DFT results

At the r2SCAN with HSE06 band edges level, a magnesium interstitial (Mg<sub>i</sub>) in Bi<sub>6</sub>MgO<sub>16</sub>S<sub>2</sub> (#5) (in the growth that favours it most) (remark: further charges may be stable) shows an E<sub>f</sub>(q = +2, E<sub>F</sub> = E<sub>VBM</sub>) of -2.29 eV and an E<sub>f</sub>(q = 0, E<sub>F</sub> = E<sub>VBM</sub>) of 3.62 eV.
At the r2SCAN+rVV10 with HSE06 band edges level, Y on Sr's site in SrLaAsSe (R3m) (in the growth that favours it most) shows an E<sub>f</sub>(q = +1, E<sub>F</sub> = E<sub>VBM</sub>) of -0.95 eV and an E<sub>f</sub>(q = 0, E<sub>F</sub> = E<sub>VBM</sub>) of 0.39 eV.
According to r2SCAN+rVV10 with HSE06 band edges, a cadmium vacancy defect (v<sub>Cd</sub>) in Cd<sub>3</sub>MgTe<sub>4</sub> (#215) (in the growth that favours it most) (remark: further charges may be stable) has an E<sub>f</sub>(q = +2, E<sub>F</sub> = E<sub>VBM</sub>) of 1.78 eV, an E<sub>f</sub>(q = 0, E<sub>F</sub> = E<sub>VBM</sub>) of 2.26 eV, an E<sub>f</sub>(q = -1, E<sub>F</sub> = E<sub>VBM</sub>) of 2.45 eV and an E<sub>f</sub>(q = -2, E<sub>F</sub> = E<sub>VBM</sub>) of 3.35 eV.
According to r2SCAN with HSE06 band edges, an oxygen interstitial (O<sub>i</sub>) in BaZn<sub>2</sub>P<sub>2</sub>O<sub>8</sub> (#14) (in the growth that favours it most) has an E<sub>f</sub>(q = +2, E<sub>F</sub> = E<sub>VBM</sub>) of 1.92 eV, an E<sub>f</sub>(q = +1, E<sub>F</sub> = E<sub>VBM</sub>) of 1.75 eV, an E<sub>f</sub>(q = 0, E<sub>F</sub> = E<sub>VBM</sub>) of 2.87 eV, an E<sub>f</sub>(q = -1, E<sub>F</sub> = E<sub>VBM</sub>) of 5.88 eV and an E<sub>f</sub>(q = -2, E<sub>F</sub> = E<sub>VBM</sub>) of 9.27 eV.
At the r2SCAN with HSE06 band edges level, an indium vacancy defect (Va<sub>In</sub>) in indium vanadate (#63) (in the growth that favours it most) shows an E<sub>f</sub>(q = +3, E<sub>F</sub> = E<sub>VBM</sub>) of 4.83 eV, an E<sub>f</sub>(q = +2, E<sub>F</sub> = E<sub>VBM</sub>) of 4.12 eV, an E<sub>f</sub>(q = 0, E<sub>F</sub> = E<sub>VBM</sub>) of 6.58 eV, an E<sub>f</sub>(q = -1, E<sub>F</sub> = E<sub>VBM</sub>) of 7.95 eV, an E<sub>f</sub>(q = -2, E<sub>F</sub> = E<sub>VBM</sub>) of 9.63 eV and an E<sub>f</sub>(q = -3, E<sub>F</sub> = E<sub>VBM</sub>) of 11.63 eV.
At the r2SCAN with HSE06 band edges level, an iodine-on-selenium substitution (I<sub>Se</sub>) in RuBiSe (#14) (in the growth that favours it most) (remark: further charges may be stable) shows an E<sub>f</sub>(q = +1, E<sub>F</sub> = E<sub>VBM</sub>) of 1.18 eV and an E<sub>f</sub>(q = 0, E<sub>F</sub> = E<sub>VBM</sub>) of 2.11 eV.
According to r2SCAN+rVV10 with HSE06 band edges, a mercury vacancy defect (v<sub>Hg</sub>) in Hg<sub>2</sub>MgS<sub>3</sub> (#36) (in the growth that favours it most) (remark: further charges may be stable) has an E<sub>f</sub>(q = +4, E<sub>F</sub> = E<sub>VBM</sub>) of 0.31 eV, an E<sub>f</sub>(q = +3, E<sub>F</sub> = E<sub>VBM</sub>) of 0.44 eV, an E<sub>f</sub>(q = +2, E<sub>F</sub> = E<sub>VBM</sub>) of 0.62 eV, an E<sub>f</sub>(q = +1, E<sub>F</sub> = E<sub>VBM</sub>) of 1.83 eV, an E<sub>f</sub>(q = 0, E<sub>F</sub> = E<sub>VBM</sub>) of 2.17 eV and an E<sub>f</sub>(q = -2, E<sub>F</sub> = E<sub>VBM</sub>) of 3.80 eV.
According to r2SCAN with HSE06 band edges, F on O's site in Ba2LaTaO6 (P21/c) (site 4e at 0.2 0.0 0.27, in the growth that favours it most) (remark: further charges may be stable) has an E<sub>f</sub>(q = +1, E<sub>F</sub> = E<sub>VBM</sub>) of -3.40 eV and an E<sub>f</sub>(q = 0, E<sub>F</sub> = E<sub>VBM</sub>) of 1.43 eV.
According to r2SCAN with HSE06 band edges, a fluorine-on-oxygen substitution (F<sub>O</sub>) in Zn<sub>4</sub>MgO<sub>5</sub> (#156) (site 1b at 1/3 2/3 0.22, in the growth that favours it most) has an E<sub>f</sub>(q = +1, E<sub>F</sub> = E<sub>VBM</sub>) of -1.55 eV and an E<sub>f</sub>(q = 0, E<sub>F</sub> = E<sub>VBM</sub>) of 1.12 eV.
At the r2SCAN with HSE06 band edges level, a palladium-on-germanium substitution (Pd<sub>Ge</sub>) in zinc-blende GeSi (in the growth that favours it most) (remark: further charges may be stable) shows an E<sub>f</sub>(q = -1, E<sub>F</sub> = E<sub>VBM</sub>) of 2.57 eV, an E<sub>f</sub>(q = -2, E<sub>F</sub> = E<sub>VBM</sub>) of 3.62 eV and an E<sub>f</sub>(q = -3, E<sub>F</sub> = E<sub>VBM</sub>) of 5.19 eV.
At the r2SCAN with HSE06 band edges level, molybdenum in an interstitial position (Mo<sub>i</sub>) in macedonite (lead titanate) (in the growth that favours it most) (remark: further charges may be stable) shows an E<sub>f</sub>(q = +6, E<sub>F</sub> = E<sub>VBM</sub>) of -4.43 eV, an E<sub>f</sub>(q = +5, E<sub>F</sub> = E<sub>VBM</sub>) of -3.64 eV and an E<sub>f</sub>(q = +4, E<sub>F</sub> = E<sub>VBM</sub>) of -2.75 eV.
At the r2SCAN+rVV10 with HSE06 band edges level, a bromine-on-sulfur substitution (Br<sub>S</sub>) in Al<sub>4</sub>P<sub>6</sub>S<sub>18</sub> (#5) (site 4c at 0.08 0.02 0.76, in the growth that favours it most) shows an E<sub>f</sub>(q = +1, E<sub>F</sub> = E<sub>VBM</sub>) of -0.17 eV, an E<sub>f</sub>(q = 0, E<sub>F</sub> = E<sub>VBM</sub>) of 1.74 eV and an E<sub>f</sub>(q = -1, E<sub>F</sub> = E<sub>VBM</sub>) of 3.81 eV.
At the r2SCAN with HSE06 band edges level, arsenic on the silicon site (As<sub>Si</sub>) in CdSiAsP (#9) (in the growth that favours it most) shows an E<sub>f</sub>(q = +1, E<sub>F</sub> = E<sub>VBM</sub>) of 0.23 eV, an E<sub>f</sub>(q = 0, E<sub>F</sub> = E<sub>VBM</sub>) of 1.38 eV and an E<sub>f</sub>(q = -1, E<sub>F</sub> = E<sub>VBM</sub>) of 2.88 eV.
According to r2SCAN+rVV10 with HSE06 band edges, a selenium-on-antimony substitution (Se<sub>Sb</sub>) in KSb (#14) (site 4e at 0.32 0.6 0.29, in the growth that favours it most) has an E<sub>f</sub>(q = +1, E<sub>F</sub> = E<sub>VBM</sub>) of 0.68 eV, an E<sub>f</sub>(q = 0, E<sub>F</sub> = E<sub>VBM</sub>) of 1.21 eV, an E<sub>f</sub>(q = -1, E<sub>F</sub> = E<sub>VBM</sub>) of 2.00 eV, an E<sub>f</sub>(q = -2, E<sub>F</sub> = E<sub>VBM</sub>) of 3.45 eV and an E<sub>f</sub>(q = -3, E<sub>F</sub> = E<sub>VBM</sub>) of 4.96 eV.
At the r2SCAN with HSE06 band edges level, a carbon-on-oxygen substitution (C<sub>O</sub>) in α-bismuth oxide (site 4e at 0.28 0.2 0.21, in the growth that favours it most) (remark: further charges may be stable) shows an E<sub>f</sub>(q = +2, E<sub>F</sub> = E<sub>VBM</sub>) of 1.60 eV, an E<sub>f</sub>(q = +1, E<sub>F</sub> = E<sub>VBM</sub>) of 3.86 eV, an E<sub>f</sub>(q = 0, E<sub>F</sub> = E<sub>VBM</sub>) of 5.94 eV and an E<sub>f</sub>(q = -1, E<sub>F</sub> = E<sub>VBM</sub>) of 7.23 eV.
At the r2SCAN with HSE06 band edges level, a nickel-on-silicon substitution (Ni<sub>Si</sub>) in 24R-silicon carbide (site 3a at 0 0 0.71, in the growth that favours it most) shows an E<sub>f</sub>(q = +2, E<sub>F</sub> = E<sub>VBM</sub>) of 3.20 eV, an E<sub>f</sub>(q = +1, E<sub>F</sub> = E<sub>VBM</sub>) of 3.44 eV, an E<sub>f</sub>(q = 0, E<sub>F</sub> = E<sub>VBM</sub>) of 4.26 eV, an E<sub>f</sub>(q = -1, E<sub>F</sub> = E<sub>VBM</sub>) of 5.70 eV and an E<sub>f</sub>(q = -2, E<sub>F</sub> = E<sub>VBM</sub>) of 8.38 eV.
At the r2SCAN with HSE06 band edges level, an aluminum vacancy defect (v<sub>Al</sub>) in BABF (#190) (in the growth that favours it most) shows an E<sub>f</sub>(q = +3, E<sub>F</sub> = E<sub>VBM</sub>) of 4.20 eV, an E<sub>f</sub>(q = +2, E<sub>F</sub> = E<sub>VBM</sub>) of 4.17 eV, an E<sub>f</sub>(q = +1, E<sub>F</sub> = E<sub>VBM</sub>) of 5.12 eV, an E<sub>f</sub>(q = -1, E<sub>F</sub> = E<sub>VBM</sub>) of 8.29 eV and an E<sub>f</sub>(q = -2, E<sub>F</sub> = E<sub>VBM</sub>) of 10.88 eV.
According to r2SCAN with HSE06 band edges, an aluminum-on-zinc substitution (Al<sub>Zn</sub>) in ZnCaF<sub>4</sub> (#88) (in the growth that favours it most) has an E<sub>f</sub>(q = +1, E<sub>F</sub> = E<sub>VBM</sub>) of -4.75 eV, an E<sub>f</sub>(q = 0, E<sub>F</sub> = E<sub>VBM</sub>) of 1.85 eV and an E<sub>f</sub>(q = -1, E<sub>F</sub> = E<sub>VBM</sub>) of 9.24 eV.
According to r2SCAN with HSE06 band edges, molybdenum on the nitrogen site (Mo<sub>N</sub>) in MoMg<sub>3</sub>N<sub>4</sub> (#31) (site 2a at 0 0.83 0.14, in equilibrium with the phases into which the crystal would decompose) (remark: further charges may be stable) has an E<sub>f</sub>(q = +2, E<sub>F</sub> = E<sub>VBM</sub>) of 2.98 eV, an E<sub>f</sub>(q = +1, E<sub>F</sub> = E<sub>VBM</sub>) of 5.54 eV, an E<sub>f</sub>(q = 0, E<sub>F</sub> = E<sub>VBM</sub>) of 8.47 eV, an E<sub>f</sub>(q = -1, E<sub>F</sub> = E<sub>VBM</sub>) of 12.00 eV, an E<sub>f</sub>(q = -2, E<sub>F</sub> = E<sub>VBM</sub>) of 16.00 eV and an E<sub>f</sub>(q = -3, E<sub>F</sub> = E<sub>VBM</sub>) of 20.34 eV.
At the r2SCAN with HSE06 band edges level, a lithium-on-magnesium substitution (Li<sub>Mg</sub>) in magnesium germanium nitride (#122) (in equilibrium with the phases into which the crystal would decompose) (remark: further charges may be stable) shows an E<sub>f</sub>(q = 0, E<sub>F</sub> = E<sub>VBM</sub>) of 2.46 eV and an E<sub>f</sub>(q = -1, E<sub>F</sub> = E<sub>VBM</sub>) of 3.49 eV.
According to r2SCAN+rVV10 with HSE06 band edges, a manganese-on-scandium substitution (Mn<sub>Sc</sub>) in ScSr<sub>3</sub>P<sub>3</sub> (#14) (in the growth that favours it most) (remark: further charges may be stable) has an E<sub>f</sub>(q = -1, E<sub>F</sub> = E<sub>VBM</sub>) of 1.67 eV.
According to r2SCAN with HSE06 band edges, an yttrium interstitial (Y<sub>i</sub>) in WY<sub>6</sub>O<sub>12</sub> (#148) (in the growth that favours it most) (remark: further charges may be stable) has an E<sub>f</sub>(q = +3, E<sub>F</sub> = E<sub>VBM</sub>) of -5.19 eV, an E<sub>f</sub>(q = +2, E<sub>F</sub> = E<sub>VBM</sub>) of -2.30 eV and an E<sub>f</sub>(q = +1, E<sub>F</sub> = E<sub>VBM</sub>) of 1.38 eV.
At the r2SCAN with HSE06 band edges level, a zinc vacancy defect (v<sub>Zn</sub>) in orthorhombic Zn<sub>2</sub>BaAs<sub>2</sub> (site 4c at 0.1 0.25 0.05, in the growth that favours it most) shows an E<sub>f</sub>(q = 0, E<sub>F</sub> = E<sub>VBM</sub>) of 0.96 eV, an E<sub>f</sub>(q = -1, E<sub>F</sub> = E<sub>VBM</sub>) of 0.97 eV and an E<sub>f</sub>(q = -2, E<sub>F</sub> = E<sub>VBM</sub>) of 1.00 eV.
At the r2SCAN with HSE06 band edges level, Li on Sm's site in Li3SmSb2 (P-3m1) (in the growth that favours it most) (remark: further charges may be stable) shows an E<sub>f</sub>(q = 0, E<sub>F</sub> = E<sub>VBM</sub>) of 0.49 eV, an E<sub>f</sub>(q = -1, E<sub>F</sub> = E<sub>VBM</sub>) of 0.49 eV and an E<sub>f</sub>(q = -2, E<sub>F</sub> = E<sub>VBM</sub>) of 0.51 eV.